DFT results

| Crystal | Symmetry | Functional | Remark | K/G | Longitudinal elastic wave velocity (vl) [km/s] | Sound velocity vT (shear mode) [km/s] | vm [km/s] | Debye temperature (ΘD) [K] | κ_min [W/m·K] |
|---|---|---|---|---|---|---|---|---|---|
| AgO6WZn2 | C2/m | r2SCAN meta-GGA | - | 2.68 | 5.19 | 2.59 | 2.91 | 376 | 1.1 |
| Ir3Ni3Ta2 | Pmmm | r2SCAN meta-GGA | metallic, and in good metals electrons carry most of the heat | 2.01 | 5.31 | 2.90 | 3.24 | 404 | 1.1 |